{"formula": "Zr4NiAu", "sg": "P4/mcc", "xc": "r²SCAN", "distance to the convex hull [meV per atom]": 58, "cohesion energy [eV atom⁻¹]": 5.48, "density of states at the Fermi level [per eV per atom]": 0.89, "γ_band [mJ/(mol K²)]": 12.54, "density ρ [g/cm3]": 8.67, "E_form (SOC) [eV atom⁻¹]": -0.364}
{"formula": "MgCu6Al6", "sg": "Immm", "xc": "r²SCAN", "distance to the convex hull [meV per atom]": 23, "cohesion energy [eV atom⁻¹]": 3.81, "density of states at the Fermi level [per eV per atom]": 0.28, "γ_band [mJ/(mol K²)]": 8.6, "density ρ [g/cm3]": 5.22}
{"formula": "ZrPdCuAl", "sg": "P-6m2", "xc": "r²SCAN", "distance to the convex hull [meV per atom]": 22, "cohesion energy [eV atom⁻¹]": 4.93, "density of states at the Fermi level [per eV per atom]": 0.61, "γ_band [mJ/(mol K²)]": 5.76, "density ρ [g/cm3]": 7.36}
{"formula": "ScNbW4", "sg": "F-43m", "xc": "r²SCAN", "distance to the convex hull [meV per atom]": 59, "cohesion energy [eV atom⁻¹]": 7.04, "density of states at the Fermi level [per eV per atom]": 0.34, "γ_band [mJ/(mol K²)]": 4.80, "density ρ [g/cm3]": 13.56, "E_form (SOC) [eV atom⁻¹]": 0.028}
{"formula": "Ti3Ni4Al", "sg": "P4/mmm", "xc": "r²SCAN", "distance to the convex hull [meV per atom]": 70, "cohesion energy [eV atom⁻¹]": 4.98, "density of states at the Fermi level [per eV per atom]": 1.01, "γ_band [mJ/(mol K²)]": 18.96, "density ρ [g/cm3]": 6.48}
{"formula": "KOsSbO6", "sg": "Imma", "xc": "r²SCAN", "distance to the convex hull [meV per atom]": 34, "cohesion energy [eV atom⁻¹]": 4.62, "density of states at the Fermi level [per eV per atom]": 0.36, "γ_band [mJ/(mol K²)]": 7.65, "density ρ [g/cm3]": 5.63, "E_form (SOC) [eV atom⁻¹]": -1.442}
{"formula": "Ba2Pt6AlAs", "sg": "R-3m", "xc": "r²SCAN", "distance to the convex hull [meV per atom]": 72, "cohesion energy [eV atom⁻¹]": 5.30, "density of states at the Fermi level [per eV per atom]": 0.32, "γ_band [mJ/(mol K²)]": 7.7, "density ρ [g/cm3]": 11.76, "E_form (SOC) [eV atom⁻¹]": -0.785}
{"formula": "hexagonal Mg2Ni", "sg": "P6_222", "observed": "density 3.46 g/cm³ (Mg2Ni type)", "xc": "r²SCAN", "distance to the convex hull [meV per atom]": 0.0, "cohesion energy [eV atom⁻¹]": 2.81, "density of states at the Fermi level [per eV per atom]": 0.47, "γ_band [mJ/(mol K²)]": 3.30, "density ρ [g/cm3]": 3.55}
{"formula": "ScPd3Au2", "sg": "Cmmm", "xc": "r²SCAN", "distance to the convex hull [meV per atom]": 0.0, "cohesion energy [eV atom⁻¹]": 4.51, "density of states at the Fermi level [per eV per atom]": 0.31, "γ_band [mJ/(mol K²)]": 4.38, "density ρ [g/cm3]": 12.88, "E_form (SOC) [eV atom⁻¹]": -0.651}
{"formula": "Sc5Rh4Cu", "sg": "P4/mmm", "xc": "r²SCAN", "distance to the convex hull [meV per atom]": 4, "cohesion energy [eV atom⁻¹]": 5.49, "density of states at the Fermi level [per eV per atom]": 0.36, "γ_band [mJ/(mol K²)]": 8.5, "density ρ [g/cm3]": 6.98}
{"formula": "TiV4Fe", "sg": "C2/m", "xc": "r²SCAN", "distance to the convex hull [meV per atom]": 61, "cohesion energy [eV atom⁻¹]": 4.69, "density of states at the Fermi level [per eV per atom]": 0.76, "γ_band [mJ/(mol K²)]": 10.74, "density ρ [g/cm3]": 6.24}
{"formula": "GaRhO4", "sg": "P2_1/c", "xc": "r²SCAN", "distance to the convex hull [meV per atom]": 96, "cohesion energy [eV atom⁻¹]": 4.53, "density of states at the Fermi level [per eV per atom]": 0.11, "γ_band [mJ/(mol K²)]": 1.50, "density ρ [g/cm3]": 6.39}
{"formula": "YZr2Pd9", "sg": "P4/mmm", "xc": "r²SCAN", "distance to the convex hull [meV per atom]": 0.0, "cohesion energy [eV atom⁻¹]": 5.24, "density of states at the Fermi level [per eV per atom]": 0.11, "γ_band [mJ/(mol K²)]": 3.1, "density ρ [g/cm3]": 10.41}
{"formula": "BaSr4", "sg": "R-3m", "xc": "r²SCAN", "distance to the convex hull [meV per atom]": 0.0, "cohesion energy [eV atom⁻¹]": 1.86, "density of states at the Fermi level [per eV per atom]": 1.04, "γ_band [mJ/(mol K²)]": 12.30, "density ρ [g/cm3]": 2.74}
{"formula": "La3Ga2", "sg": "P4/mbm", "xc": "r²SCAN", "distance to the convex hull [meV per atom]": 25, "cohesion energy [eV atom⁻¹]": 4.05, "density of states at the Fermi level [per eV per atom]": 0.93, "γ_band [mJ/(mol K²)]": 11.00, "density ρ [g/cm3]": 6.18}
{"formula": "V4Mo2Ge3C3", "sg": "C2/c", "xc": "r²SCAN", "distance to the convex hull [meV per atom]": 64, "cohesion energy [eV atom⁻¹]": 5.75, "density of states at the Fermi level [per eV per atom]": 0.66, "γ_band [mJ/(mol K²)]": 18.8, "density ρ [g/cm3]": 7.35}
{"formula": "CaAlSn2", "sg": "I4/mmm", "xc": "r²SCAN", "distance to the convex hull [meV per atom]": 103, "cohesion energy [eV atom⁻¹]": 3.36, "density of states at the Fermi level [per eV per atom]": 0.30, "γ_band [mJ/(mol K²)]": 2.88, "density ρ [g/cm3]": 4.81, "E_form (SOC) [eV atom⁻¹]": -0.310}
{"formula": "Rb10Au4S", "sg": "R-3m", "xc": "r²SCAN", "distance to the convex hull [meV per atom]": 47, "cohesion energy [eV atom⁻¹]": 1.99, "density of states at the Fermi level [per eV per atom]": 0.59, "γ_band [mJ/(mol K²)]": 20.7, "density ρ [g/cm3]": 4.05, "E_form (SOC) [eV atom⁻¹]": -0.353}
{"formula": "Sc5Ni4Ga", "sg": "P4/mmm", "xc": "r²SCAN", "distance to the convex hull [meV per atom]": 15, "cohesion energy [eV atom⁻¹]": 4.66, "density of states at the Fermi level [per eV per atom]": 0.63, "γ_band [mJ/(mol K²)]": 14.9, "density ρ [g/cm3]": 5.43}
{"formula": "Sr2PdZn2", "sg": "Amm2", "xc": "r²SCAN", "distance to the convex hull [meV per atom]": 50, "cohesion energy [eV atom⁻¹]": 2.51, "density of states at the Fermi level [per eV per atom]": 0.51, "γ_band [mJ/(mol K²)]": 6.00, "density ρ [g/cm3]": 5.29}
{"formula": "Ba12Pt5In", "sg": "C2/m", "xc": "r²SCAN+rVV10", "distance to the convex hull [meV per atom]": 53, "cohesion energy [eV atom⁻¹]": 3.91, "density of states at the Fermi level [per eV per atom]": 0.57, "γ_band [mJ/(mol K²)]": 24.3, "density ρ [g/cm3]": 5.42, "E_form (SOC) [eV atom⁻¹]": -0.537}
{"formula": "antimony phosphide (SbP)", "sg": "C2/m", "xc": "r²SCAN+rVV10", "distance to the convex hull [meV per atom]": 82, "cohesion energy [eV atom⁻¹]": 3.09, "density of states at the Fermi level [per eV per atom]": 0.22, "γ_band [mJ/(mol K²)]": 1.06, "density ρ [g/cm3]": 4.70, "E_form (SOC) [eV atom⁻¹]": 0.083}
{"formula": "Y2GeSb", "sg": "Cmcm", "xc": "r²SCAN+rVV10", "distance to the convex hull [meV per atom]": 70, "cohesion energy [eV atom⁻¹]": 5.02, "density of states at the Fermi level [per eV per atom]": 0.33, "γ_band [mJ/(mol K²)]": 3.12, "density ρ [g/cm3]": 5.91, "E_form (SOC) [eV atom⁻¹]": -1.138}
{"formula": "La6Rh3C", "sg": "P2_1/c", "xc": "r²SCAN", "distance to the convex hull [meV per atom]": 75, "cohesion energy [eV atom⁻¹]": 5.27, "density of states at the Fermi level [per eV per atom]": 0.68, "γ_band [mJ/(mol K²)]": 16.1, "density ρ [g/cm3]": 7.13}